Calculated properties

At the r²SCAN+rVV10 with HSE06 band edges level, C2/m As2Te3(201) on P-4m2 InGaAs2(100) [zincblende (110)] shows a valence-band offset (As₂Te₃ minus InGaAs₂) of -0.37 eV and a conduction-band offset (As₂Te₃ minus InGaAs₂) of -0.26 eV. According to r²SCAN+rVV10 with HSE06 band edges, the InGaN₂(100) [wurtzite (11-20)]/LiRhO₂(0001) heterojunction has a valence-band offset (InGaN₂ minus LiRhO₂) of 0.46 eV and a conduction-band offset (InGaN₂ minus LiRhO₂) of -1.32 eV. At the r²SCAN+rVV10 with HSE06 band edges level, the BaMg₂P₂(101̄1)/CuGaSe₂(103) heterojunction shows a valence-band offset (BaMg₂P₂ minus CuGaSe₂) of 0.0806 eV and a conduction-band offset (BaMg₂P₂ minus CuGaSe₂) of 0.473 eV. According to r²SCAN+rVV10 with HSE06 band edges, the LaOS(111)/BaBr₂(001) heterojunction has a valence-band offset (LaOS minus BaBr₂) of 2.06 eV and a conduction-band offset (LaOS minus BaBr₂) of -0.62 eV. At the r²SCAN+rVV10 with HSE06 band edges level, the TlSbTe₂(101̄4)/PrOCl(001) heterojunction (remark: 4f levels left out) shows a valence-band offset (TlSbTe₂ minus PrOCl) of 3.58 eV. According to r²SCAN+rVV10 with HSE06 band edges, the LiBr(100)/BaSrTi₂O₆(110) [perovskite (100)] heterojunction has a valence-band offset (LiBr minus BaSrTi₂O₆) of 0.742 eV and a conduction-band offset (LiBr minus BaSrTi₂O₆) of 3.57 eV. At the r²SCAN+rVV10 with HSE06 band edges level, the Zr₂N₂S(0001)/KTbS₂(0001) heterojunction (remark: 4f levels left out) shows a valence-band offset (Zr₂N₂S minus KTbS₂) of -1.21 eV and a conduction-band offset (Zr₂N₂S minus KTbS₂) of -2.92 eV. At the r²SCAN+rVV10 with HSE06 band edges level, the AlF₃(101̄4)/ScF₃(110) heterojunction shows a valence-band offset (AlF₃ minus ScF₃) of -0.56 eV and a conduction-band offset (AlF₃ minus ScF₃) of 1.40 eV.